{"compound": "rhombohedral BaTiO3", "space_group": "R3m", "system": "Nb on Ti's site", "method": "hybrid DFT (HSE06)", "remark": "further charges may be stable", "zero phonon line (hole capture at charge 0) [eV]": 3.40, "relaxation energy (hole capture at charge 0) [eV]": 0.81, "mean phonon energy (hole capture at charge 0) [meV]": 78, "lower bound on the Huang Rhys factor (hole capture at charge 0)": 10.3, "classical barrier to nonradiative capture (hole capture at charge 0) [eV]": 2.06, "emission peak if radiative (hole capture at charge 0) [eV]": 2.59}
{"compound": "sinoite (Si2ON2)", "system": "Ti_i center", "method": "hybrid DFT (HSE06)", "zero phonon line (hole capture at charge +1) [eV]": 3.72, "relaxation energy (hole capture at charge +1) [eV]": 0.80, "mean phonon energy (hole capture at charge +1) [meV]": 81, "lower bound on the Huang Rhys factor (hole capture at charge +1)": 9.9, "classical barrier to nonradiative capture (hole capture at charge +1) [eV]": 2.65, "emission peak if radiative (hole capture at charge +1) [eV]": 2.92}
{"compound": "TiSr2O3F2", "space_group": "P4/nmm", "system": "Al_Ti center", "method": "r²SCAN with HSE06 band edges", "remark": "further charges may be stable", "zero phonon line (electron capture at charge 0) [eV]": 2.93, "relaxation energy (electron capture at charge 0) [eV]": 1.28, "mean phonon energy (electron capture at charge 0) [meV]": 53, "lower bound on the Huang Rhys factor (electron capture at charge 0)": 24.0, "classical barrier to nonradiative capture (electron capture at charge 0) [eV]": 0.53, "emission peak if radiative (electron capture at charge 0) [eV]": 1.65}
{"compound": "Al2S3", "space_group": "I41/amd", "system": "N on S's site, site 16h at 0 0.01 0.75", "method": "r²SCAN with HSE06 band edges", "remark": "further charges may be stable", "zero phonon line (electron capture at charge 0) [eV]": 1.85, "relaxation energy (electron capture at charge 0) [eV]": 0.93, "mean phonon energy (electron capture at charge 0) [meV]": 41, "lower bound on the Huang Rhys factor (electron capture at charge 0)": 22.7, "classical barrier to nonradiative capture (electron capture at charge 0) [eV]": 0.23, "emission peak if radiative (electron capture at charge 0) [eV]": 0.92}
{"compound": "Al2Ga2As2O9", "space_group": "Pbam", "system": "Se_As center", "method": "r²SCAN with HSE06 band edges", "zero phonon line (hole capture at charge -1) [eV]": 2.87, "relaxation energy (hole capture at charge -1) [eV]": 1.52, "mean phonon energy (hole capture at charge -1) [meV]": 41, "lower bound on the Huang Rhys factor (hole capture at charge -1)": 37.4, "classical barrier to nonradiative capture (hole capture at charge -1) [eV]": 0.30, "emission peak if radiative (hole capture at charge -1) [eV]": 1.35}
{"compound": "brannerite V2CdO6", "system": "N_O center, 4i site at (0.33, 0, 0.87)", "method": "r²SCAN with HSE06 band edges", "zero phonon line (electron capture at charge 0) [eV]": 2.03, "relaxation energy (electron capture at charge 0) [eV]": 0.96, "mean phonon energy (electron capture at charge 0) [meV]": 67, "lower bound on the Huang Rhys factor (electron capture at charge 0)": 14.4, "classical barrier to nonradiative capture (electron capture at charge 0) [eV]": 0.30, "emission peak if radiative (electron capture at charge 0) [eV]": 1.07}
{"compound": "Cu2O3", "space_group": "Fdd2, orthorhombic", "system": "Ho substitutional on Cu", "method": "r²SCAN with HSE06 band edges", "zero phonon line (hole capture at charge 0) [eV]": 0.96, "relaxation energy (hole capture at charge 0) [eV]": 0.09, "emission peak if radiative (hole capture at charge 0) [eV]": 0.87}
{"compound": "wurtzite GaN", "space_group": "P63mc", "system": "Ga_i center", "method": "r²SCAN with HSE06 band edges", "remark": "further charges may be stable", "zero phonon line (hole capture at charge +2) [eV]": 1.86, "relaxation energy (hole capture at charge +2) [eV]": 0.63, "mean phonon energy (hole capture at charge +2) [meV]": 71, "lower bound on the Huang Rhys factor (hole capture at charge +2)": 8.9, "classical barrier to nonradiative capture (hole capture at charge +2) [eV]": 0.60, "emission peak if radiative (hole capture at charge +2) [eV]": 1.23}
{"compound": "wolframite-type GaTaO4", "space_group": "P2/c", "system": "Ta on Ga's site", "method": "DD-RSH-CAM", "zero phonon line (hole capture at charge +1) [eV]": 5.00, "relaxation energy (hole capture at charge +1) [eV]": 0.97, "mean phonon energy (hole capture at charge +1) [meV]": 88, "lower bound on the Huang Rhys factor (hole capture at charge +1)": 11.0, "classical barrier to nonradiative capture (hole capture at charge +1) [eV]": 4.19, "emission peak if radiative (hole capture at charge +1) [eV]": 4.03}
{"compound": "TaSrF7", "space_group": "P21/m", "system": "F_i center", "method": "r²SCAN with HSE06 band edges", "zero phonon line (electron capture at charge 0) [eV]": 4.69, "relaxation energy (electron capture at charge 0) [eV]": 2.55, "mean phonon energy (electron capture at charge 0) [meV]": 50, "lower bound on the Huang Rhys factor (electron capture at charge 0)": 51.4, "classical barrier to nonradiative capture (electron capture at charge 0) [eV]": 0.45, "emission peak if radiative (electron capture at charge 0) [eV]": 2.14}
{"compound": "Pb2NbO8Se2Cl", "space_group": "P21", "system": "Nb_Pb center, on the 2a site, fractional coordinates 0.31, 0.45, 0.52", "method": "r²SCAN with HSE06 band edges", "remark": "further charges may be stable", "zero phonon line (hole capture at charge +2) [eV]": 2.27, "relaxation energy (hole capture at charge +2) [eV]": 0.95, "mean phonon energy (hole capture at charge +2) [meV]": 61, "emission peak if radiative (hole capture at charge +2) [eV]": 1.33, "emission width at 300 K (hole capture at charge +2) [eV]": 0.62}
{"compound": "WYN3", "space_group": "C2/c", "system": "H_i center", "method": "r²SCAN with HSE06 band edges", "zero phonon line (hole capture at charge 0) [eV]": 2.67, "relaxation energy (hole capture at charge 0) [eV]": 0.37, "mean phonon energy (hole capture at charge 0) [meV]": 86, "lower bound on the Huang Rhys factor (hole capture at charge 0)": 4.3, "classical barrier to nonradiative capture (hole capture at charge 0) [eV]": 3.59, "emission peak if radiative (hole capture at charge 0) [eV]": 2.30}
{"compound": "tetragonal ZnP2", "system": "S_P center, on the 8b lattice site at 0.01, 0.02, 0.37", "method": "r²SCAN with HSE06 band edges", "zero phonon line (hole capture at charge 0) [eV]": 1.47, "mean phonon energy (hole capture at charge 0) [meV]": 23}
{"compound": "BiCsF6", "space_group": "R-3", "system": "V_F center", "method": "r²SCAN with HSE06 band edges", "zero phonon line (hole capture at charge 0) [eV]": 2.91, "relaxation energy (hole capture at charge 0) [eV]": 1.36, "mean phonon energy (hole capture at charge 0) [meV]": 41, "classical barrier to nonradiative capture (hole capture at charge 0) [eV]": 0.44, "emission peak if radiative (hole capture at charge 0) [eV]": 1.55, "emission width at 300 K (hole capture at charge 0) [eV]": 0.68}
{"compound": "parawollastonite (CaSiO3)", "system": "C_O center, on the 4e position, fractional coordinates 0.27, 0.12, 0.39", "method": "r²SCAN with HSE06 band edges", "zero phonon line (hole capture at charge -1) [eV]": 3.86, "relaxation energy (hole capture at charge -1) [eV]": 1.27, "mean phonon energy (hole capture at charge -1) [meV]": 70, "lower bound on the Huang Rhys factor (hole capture at charge -1)": 18.1, "classical barrier to nonradiative capture (hole capture at charge -1) [eV]": 1.31, "emission peak if radiative (hole capture at charge -1) [eV]": 2.59}
{"compound": "K2OHBr", "space_group": "P21/m", "system": "Cl_O center", "method": "r²SCAN with HSE06 band edges", "zero phonon line (hole capture at charge 0) [eV]": 3.40, "relaxation energy (hole capture at charge 0) [eV]": 3.26}
{"compound": "CdHgMg2Se4", "space_group": "I-42m", "system": "V_Cd center", "method": "r²SCAN+rVV10 with HSE06 band edges", "remark": "further charges may be stable", "zero phonon line (electron capture at charge -1) [eV]": 0.81, "relaxation energy (electron capture at charge -1) [eV]": 0.53, "mean phonon energy (electron capture at charge -1) [meV]": 21, "lower bound on the Huang Rhys factor (electron capture at charge -1)": 25.7, "classical barrier to nonradiative capture (electron capture at charge -1) [eV]": 0.04}
{"compound": "KSnO(PO4)", "space_group": "Pna21", "system": "Sn on K's site, site 4a at 0.13 0.78 0.26", "method": "r²SCAN with HSE06 band edges", "remark": "further charges may be stable", "zero phonon line (electron capture at charge +2) [eV]": 4.46, "relaxation energy (electron capture at charge +2) [eV]": 1.35, "mean phonon energy (electron capture at charge +2) [meV]": 61, "lower bound on the Huang Rhys factor (electron capture at charge +2)": 22.1, "classical barrier to nonradiative capture (electron capture at charge +2) [eV]": 1.80, "emission peak if radiative (electron capture at charge +2) [eV]": 3.11}
{"compound": "SnHgAg2Te3S", "space_group": "Cm", "system": "Sb_Sn center", "method": "r²SCAN+rVV10 with HSE06 band edges", "zero phonon line (hole capture at charge 0) [eV]": 0.36, "relaxation energy (hole capture at charge 0) [eV]": 0.13, "mean phonon energy (hole capture at charge 0) [meV]": 19, "lower bound on the Huang Rhys factor (hole capture at charge 0)": 6.6, "classical barrier to nonradiative capture (hole capture at charge 0) [eV]": 0.11, "emission peak if radiative (hole capture at charge 0) [eV]": 0.23}
{"compound": "C5H5AgClN3O3", "space_group": "P21212", "system": "V_H center, multiplicity 4, Wyckoff letter c, fractional position 0.26, 0.53, 0.7", "method": "r²SCAN+rVV10 with HSE06 band edges", "zero phonon line (electron capture at charge 0) [eV]": 1.91, "relaxation energy (electron capture at charge 0) [eV]": 0.41, "mean phonon energy (electron capture at charge 0) [meV]": 67, "classical barrier to nonradiative capture (electron capture at charge 0) [eV]": 1.36, "emission peak if radiative (electron capture at charge 0) [eV]": 1.50, "emission width at 300 K (electron capture at charge 0) [eV]": 0.42}
{"compound": "CaSi2O5", "space_group": "P-1", "system": "Al on Si's site, site 1a at 0 0 0", "method": "r²SCAN with HSE06 band edges", "remark": "further charges may be stable", "zero phonon line (electron capture at charge 0) [eV]": 5.32, "relaxation energy (electron capture at charge 0) [eV]": 1.61, "mean phonon energy (electron capture at charge 0) [meV]": 81, "lower bound on the Huang Rhys factor (electron capture at charge 0)": 19.8, "classical barrier to nonradiative capture (electron capture at charge 0) [eV]": 2.12, "emission peak if radiative (electron capture at charge 0) [eV]": 3.70}
{"compound": "KSi2P3", "space_group": "C2/c", "system": "C_P center, at (0.15, 0.32, 0.82), Wyckoff 8f", "method": "r²SCAN with HSE06 band edges", "remark": "further charges may be stable", "zero phonon line (electron capture at charge 0) [eV]": 0.89, "relaxation energy (electron capture at charge 0) [eV]": 0.36, "mean phonon energy (electron capture at charge 0) [meV]": 46, "lower bound on the Huang Rhys factor (electron capture at charge 0)": 7.8, "classical barrier to nonradiative capture (electron capture at charge 0) [eV]": 0.19, "emission peak if radiative (electron capture at charge 0) [eV]": 0.53}
{"compound": "VZn2BiO6", "space_group": "P-1", "system": "Bi_Zn center, 2i site at (0.28, 0.91, 0.59)", "method": "r²SCAN with HSE06 band edges", "remark": "further charges may be stable", "zero phonon line (electron capture at charge +2) [eV]": 3.14, "relaxation energy (electron capture at charge +2) [eV]": 0.73, "mean phonon energy (electron capture at charge +2) [meV]": 66, "lower bound on the Huang Rhys factor (electron capture at charge +2)": 11.2, "classical barrier to nonradiative capture (electron capture at charge +2) [eV]": 1.98, "emission peak if radiative (electron capture at charge +2) [eV]": 2.41}
{"compound": "Cd3As2O8", "space_group": "P21/c", "system": "Cl_O center, on the 4e position, fractional coordinates 0.12, 0.56, 0.11", "method": "r²SCAN with HSE06 band edges", "zero phonon line (hole capture at charge -1) [eV]": 2.73, "relaxation energy (hole capture at charge -1) [eV]": 1.20, "mean phonon energy (hole capture at charge -1) [meV]": 43, "classical barrier to nonradiative capture (hole capture at charge -1) [eV]": 0.49, "emission peak if radiative (hole capture at charge -1) [eV]": 1.53, "emission width at 300 K (hole capture at charge -1) [eV]": 0.65}